Crystal & Space group & Method & Result \\
\hline
TiZrGe & P-62m & DFT-r2SCAN & unit cell volume 163.2 Å³; number of atoms in the cell 9; volume per atom 18.13 Å³ \\
Ru3Ca2O8 & C2/m & MACE-MPA-0 (machine-learned potential) & unit cell volume (26 atoms) 333.1 Å³ \\
Mg6CuGa & I4/mmm & DFT-PBEsol & cell volume V (16 atoms) 313.1 Å³ \\
Sc5Se7 & C2/m & r2SCAN+rVV10 & cell volume V 526.8 Å³; number of atoms in the cell 24; volume per atom 21.95 Å³ \\
AlTa2Sc2C2Cl & P6_3/mmc & DFT-r2SCAN & cell volume 235.7 Å³; number of formula units Z 2 \\
TiHfLaLiO6 & F-43m & DFT-PBEsol & cell volume 493.7 Å³; number of formula units Z 4 \\
TlNa2PO4 & I-42m & MS1 & unit cell volume (Z = 2) 236.1 Å³ \\
Ca2HfSnO6 & P4/mmm & DFT-PBEsol & unit cell volume 132.2 Å³; number of atoms in the cell 10 \\
YSr2SbO6 & Fm-3m & DFT-r2SCAN & cell volume V (Z = 4) 573.2 Å³ \\
gallium monophosphide (GaP) & P4_2/mnm & DFT-PBEsol & unit cell volume (8 atoms) 169.6 Å³ \\
In2AuSrGe & I4mm & r2SCAN+SOC & volume of the unit cell (10 atoms) 245.0 Å³ \\
ZnRbP & P-6m2 & DFT-PBEsol & unit cell volume 76.05 Å³; number of atoms in the cell 3 \\